When AsOF (Cc) is calculated with r2SCAN+rVV10 and r2SCAN, the largest thin-film piezoelectric coefficient e_31,f is 0.28 C m⁻² and the maximum thin-film energy harvesting figure of merit is 1.7 GPa.